DFT results

- indium tantalum selenide InTaSe2 (space group P-6m2): DFT (r2SCAN) In 5s orbital occupancy per atom 1.5, centre of gravity of the occupied In 5s states with respect to the Fermi energy -4.32 eV, In 5p orbital occupancy per atom 1.4, Ta 5d orbital occupancy per atom 4.0, centre of gravity of the occupied Ta 5d states with respect to the Fermi energy -2.79 eV, Se 4p orbital occupancy per atom 4.4
- thallium lanthanum bromide Tl5LaBr8 (space group I-4): r²SCAN+rVV10 Tl 6s orbital occupancy per atom 1.9, thallium 6s band centre (filled states only, valence band top at zero) -3.54 eV, Tl 6p orbital occupancy per atom 0.8, La 5d orbital occupancy per atom 1.6, La 4f orbital occupancy per atom 0.2, lanthanum 4f band centre (filled states only, valence band top at zero) -1.49 eV
- SrBiO2Cl (space group Cmcm): DFT (r2SCAN) Cl 3p orbital occupancy per atom 5.7, chlorine 3p band centre (filled states only, valence band top at zero) -2.25 eV
- strontium yttrium tungsten oxide Sr2YWO6 (space group C2/m): r²SCAN+U Y 4d orbital occupancy per atom 1.3, yttrium 4d band centre (filled states only, valence band top at zero) -4.61 eV, W 5d orbital occupancy per atom 3.2, tungsten 5d band centre (filled states only, valence band top at zero) -5.30 eV, O 2p orbital occupancy per atom 5.1, oxygen 2p band centre (filled states only, valence band top at zero) -4.09 eV
- Rb2PtPo2 (space group Immm): r²SCAN+rVV10 Rb 4p orbital occupancy per atom 6.0, rubidium 4p band centre (filled states only, valence band top at zero) -11.62 eV, Pt 5d orbital occupancy per atom 9.1, platinum 5d band centre (filled states only, valence band top at zero) -2.21 eV, Po 6p orbital occupancy per atom 4.7, polonium 6p band centre (filled states only, valence band top at zero) -2.01 eV
- rubidium sodium neptunium bromide RbNaNpBr6 (space group P-31c): r²SCAN+U Rb 4p orbital occupancy per atom 6.0, rubidium 4p band centre (filled states only, valence band top at zero) -9.08 eV, Np 6d orbital occupancy per atom 2.2, Np 5f orbital occupancy per atom 3.8, neptunium 5f band centre (filled states only, valence band top at zero) -0.87 eV, Br 4p orbital occupancy per atom 5.4
- MgPdIn4 (space group I4/mcm): DFT (r2SCAN) Pd 4d orbital occupancy per atom 9.3, centre of gravity of the occupied Pd 4d states with respect to the Fermi energy -3.52 eV, In 5s orbital occupancy per atom 1.2, centre of gravity of the occupied In 5s states with respect to the Fermi energy -5.20 eV, In 5p orbital occupancy per atom 2.1, centre of gravity of the occupied In 5p states with respect to the Fermi energy -3.19 eV
- zinc chromate (space group C2/m): DFT (r2SCAN) Zn 3d orbital occupancy per atom 9.9, zinc 3d band centre (filled states only, valence band top at zero) -4.25 eV, Cr 3d orbital occupancy per atom 3.9, chromium 3d band centre (filled states only, valence band top at zero) -3.85 eV, O 2p orbital occupancy per atom 4.8, oxygen 2p band centre (filled states only, valence band top at zero) -2.55 eV